First-principles data

Formula; Functional; Result
Pt(111) on top of GaAsO4(01-12); r2SCAN+rVV10; shortest distance across the interface 2.02 Å
YH2(111) on top of Cu2CdSiS4(010); r2SCAN+rVV10; "shortest distance across the interface 1.63 Å; interface dipole potential step ΔV -0.697 eV"
hexagonal La(0001) on top of Sc2S3(001); r2SCAN+rVV10; "shortest distance across the interface 2.74 Å; interface dipole potential step ΔV -0.89 eV"
MnAs(10-11) on top of ZrS2(0001); r2SCAN+rVV10; "shortest distance across the interface 2.51 Å; interface dipole potential step ΔV -1.82 eV"
TiN(100) on top of CrN(100); r2SCAN+rVV10; "shortest distance across the interface 2.10 Å; interface dipole potential step ΔV -0.642 eV"
Cu(100) on top of CaTe(100); r2SCAN+rVV10; "shortest distance across the interface 2.65 Å; interface dipole potential step ΔV 1.38 eV"
ZrN(100) on top of CdTe(100); r2SCAN+rVV10; "shortest distance across the interface 2.87 Å; interface dipole potential step ΔV -1.88 eV"
Nb3Sn(110) on top of PtO2(010); r2SCAN+rVV10; "shortest distance across the interface 1.88 Å; interface dipole potential step ΔV -3.27 eV"
Pt(111) on top of BaF2(111); r2SCAN+rVV10; "shortest distance across the interface 2.19 Å; interface dipole potential step ΔV 1.05 eV"
LuRh2(110) on top of CdZnTe2(100) [zincblende (110)]; r2SCAN+rVV10; "shortest distance across the interface 2.45 Å; interface dipole potential step ΔV -0.14 eV"
NdGa2(0001) on top of InSe(0001) [P-6m2]; r2SCAN+rVV10; "shortest distance across the interface 2.95 Å; interface dipole potential step ΔV -1.84 eV"
P-6m2 NbN(10-11) on P63/mmc MoS2(0001); r2SCAN+rVV10; "shortest distance across the interface 2.46 Å; interface dipole potential step ΔV -1.26 eV"
Mg(0001) on top of AgInS2(110); r2SCAN+rVV10; "shortest distance across the interface 2.45 Å; interface dipole potential step ΔV -0.901 eV"
I4/m Nb4N5(100) on P42/mnm TaO2(110); r2SCAN+rVV10; "shortest distance across the interface 2.08 Å; contact potential difference Φ(Nb4N5) − Φ(TaO2) -0.43 eV"
TiGe2(001) on top of PdSe2(001); r2SCAN+rVV10; "shortest distance across the interface 2.48 Å; interface dipole potential step ΔV -0.61 eV"
YH2(111) on top of Cd2GeAs4(100); r2SCAN+rVV10; "shortest distance across the interface 2.81 Å; interface dipole potential step ΔV -1.63 eV"